Computed values

Calculations on Im-3m Ta(100) on R-3 MgPSe3(0001) with r²SCAN+rVV10 yield a smallest cross-interface atomic separation of 2.38 Å and an interface dipole of -1.26 eV.
With r²SCAN+rVV10, we obtain for Pbcn Mo2C(010) on F-43m LiAlSi(110) a smallest cross-interface atomic separation of 1.95 Å and an interface dipole of 0.78 eV.
Calculations on tetragonal Mo$_2$N(001) on an antiferroelectric PbZrO$_3$(001) substrate with r²SCAN+rVV10 yield a smallest cross-interface atomic separation of 2.09 Å and an interface dipole of 1.02 eV.
With r²SCAN+rVV10, we obtain for rhombohedral As(0001) on a cubic CuBr(110) substrate a smallest cross-interface atomic separation of 2.29 Å and an interface dipole of -0.46 eV.
Calculations on P-Ti$_3$AlC(100) on a B1 MgO(100) substrate with r²SCAN+rVV10 yield a smallest cross-interface atomic separation of 2.19 Å and an interface dipole of 2.55 eV.
With r²SCAN+rVV10, we obtain for hexagonal YCu$_5$(0001) on an α-CaF$_2$(111) substrate a smallest cross-interface atomic separation of 2.11 Å and an interface dipole of 0.47 eV.
Calculations on Cu3Au-type VIr$_3$(110) on a cubic ErNiSb(110) substrate with r²SCAN+rVV10 yield a smallest cross-interface atomic separation of 2.48 Å and an interface dipole of 0.989 eV.
Calculations on rhombohedral Ti$_5$Al$_2$C$_3$(0001) on a tetragonal Ga$_2$AsP(100) [zincblende (110)] substrate with r²SCAN+rVV10 yield a smallest cross-interface atomic separation of 2.40 Å and an interface dipole of 0.36 eV.
With r²SCAN+rVV10, we obtain for P-6m2 MoC(11-20) on R-3m B(10-11) a smallest cross-interface atomic separation of 1.56 Å and an interface dipole of -0.229 eV.
Calculations on orthorhombic Y$_3$Ge$_5$(001) on an orthorhombic Sb$_2$Se$_3$(100) substrate with r²SCAN+rVV10 yield a smallest cross-interface atomic separation of 2.86 Å and an interface dipole of -0.0921 eV.
With r²SCAN+rVV10, we obtain for CuAu-I-type MnPt(101) on an orthorhombic OsAs$_2$(010) substrate a smallest cross-interface atomic separation of 2.34 Å and an interface dipole of 0.34 eV.
Calculations on rhombohedral Ni$_3$Se$_2$(10$\bar{1}$1) on a hexagonal BaAgSb(10$\bar{1}$0) substrate with r²SCAN+rVV10 yield a smallest cross-interface atomic separation of 2.56 Å and an interface dipole of 0.864 eV.
Calculations on cubic RuAl(100) on a tetragonal TeO$_2$(101) substrate with r²SCAN+rVV10 yield a smallest cross-interface atomic separation of 1.99 Å and an interface dipole of -0.573 eV.
With r²SCAN+rVV10, we obtain for orthorhombic PtF$_4$(010) on a cubic CrN(100) substrate a smallest cross-interface atomic separation of 1.95 Å.
Calculations on hexagonal LaZn$_5$(10$\bar{1}$0) on an orthorhombic ZnGeN$_2$(120) substrate with r²SCAN+rVV10 yield a smallest cross-interface atomic separation of 2.27 Å and an interface dipole of -1.43 eV.
With r²SCAN+rVV10, we obtain for Pm-3m HfRu(110) on P-43m Cu3VS4(110) a smallest cross-interface atomic separation of 2.50 Å and an interface dipole of -1.30 eV.
Calculations on P-6m2 MoP(10-10) on P42/mnm ZnF2(110) with r²SCAN+rVV10 yield a smallest cross-interface atomic separation of 1.88 Å and an interface dipole of -0.219 eV.
Calculations on hexagonal Co(10$\bar{1}$0) on a tetragonal MoO$_2$(100) substrate with r²SCAN+rVV10 yield a smallest cross-interface atomic separation of 1.92 Å and a contact potential V$_c$ of -1.45 eV.
With r²SCAN+rVV10, we obtain for face-centered cubic Pt(110) on a monoclinic Pb$_2$O$_3$(100) substrate a smallest cross-interface atomic separation of 2.04 Å and an interface dipole of 0.957 eV.
With r²SCAN+rVV10, we obtain for hexagonal LiO(10$\bar{1}$0) on a tetragonal PbTiO$_3$(210) substrate a smallest cross-interface atomic separation of 1.75 Å and an interface dipole of -2.23 eV.
With r²SCAN+rVV10, we obtain for Fm-3m TaC(100) on Fd-3m Lu2Ti2O7(100) a smallest cross-interface atomic separation of 2.03 Å and an interface dipole of -1.69 eV.
With r²SCAN+rVV10, we obtain for rhombohedral As(0001) on a cubic Cu$_3$NbSe$_4$(110) substrate a smallest cross-interface atomic separation of 2.31 Å and an interface dipole of -0.25 eV.
Calculations on tetragonal TiAl(001) on a monoclinic Ga$_4$GeO$_8$(20$\bar{1}$) substrate with r²SCAN+rVV10 yield a smallest cross-interface atomic separation of 1.98 Å and an interface dipole of -1.75 eV.
With r²SCAN+rVV10, we obtain for cubic TiN(100) on a tetragonal BaAl$_2$Te$_4$(100) substrate a smallest cross-interface atomic separation of 3.14 Å and an interface dipole of -0.688 eV.
With r²SCAN+rVV10, we obtain for R32 Ni3Se2(11-20) on Cmcm BaPdS2(110) a smallest cross-interface atomic separation of 2.14 Å and an interface dipole of 1.22 eV.
Calculations on orthorhombic Y$_3$Ge$_4$(001) on an orthorhombic ZnGeN$_2$(010) substrate with r²SCAN+rVV10 yield a smallest cross-interface atomic separation of 1.92 Å and an interface dipole of -0.956 eV.
Calculations on tetragonal BaO$_2$(001) on a cubic Cu$_3$TaSe$_4$(100) substrate with r²SCAN+rVV10 yield a smallest cross-interface atomic separation of 1.89 Å.
Calculations on Fm-3m Co2FeAl(110) on Fm-3m NaCl(100), fit 3 with r²SCAN+rVV10 yield a smallest cross-interface atomic separation of 2.70 Å and an interface dipole of 1.17 eV.
With r²SCAN+rVV10, we obtain for P-3m1 Ge2As2Te5(0001) on Fd-3m C(110) a smallest cross-interface atomic separation of 2.13 Å.
With r²SCAN+rVV10, we obtain for hexagonal LaCu$_2$(0001) on a TiO$_2$(101) [I4$_1$/amd] substrate a smallest cross-interface atomic separation of 2.28 Å and an interface dipole of -2.19 eV.
With r²SCAN+rVV10, we obtain for face-centered cubic Al(111) on a rhombohedral Y$_6$WO$_{12}$(10$\bar{1}$1) substrate a smallest cross-interface atomic separation of 1.78 Å and an interface dipole of 1.07 eV.
With r²SCAN+rVV10, we obtain for hexagonal BaAg$_5$(11$\bar{2}$1) on a cubic BeS(110) substrate a smallest cross-interface atomic separation of 2.59 Å and an interface dipole of -1.30 eV.